DFT results

Formula  Symmetry  Theory  Result
Ba4ZnTiOs2O12  R-3m  r2SCAN+U  cell volume (hexagonal axes, 60 atoms) 786.0 Å³
InAlS3  R32  DFT-LDA  cell volume (hexagonal axes, Z = 6) 572.5 Å³
Be2Nb2O7  C2  HSE  cell volume 236.1 Å³; number of atoms in the cell 22
K3AgH2N2  R3m  GGA-PBE  cell volume (hexagonal axes) 463.6 Å³; number of atoms in the cell 24; volume per atom 19.32 Å³